## Sc3AsTe2 (space group R-3m), (01-12) surface
RPBE results
remark: on (01−12), next to Sc
DFT-RPBE H₂ dissociation barrier starting from the gas-phase molecule: 0.62 eV
RPBE transition-state energy for H₂ dissociation: 0.62 eV
RPBE energy of H₂ fragments coadsorbed on neighboring sites: 0.21 eV

## monoclinic Mn₂Fe₆GeAs₇ (space group Pm), (101̄) facet
RPBE results
remark: on the second side of (10−1), nearest to Fe
DFT-RPBE H₂ dissociation barrier starting from the gas-phase molecule: 0.24 eV
RPBE transition-state energy for H₂ dissociation: 0.24 eV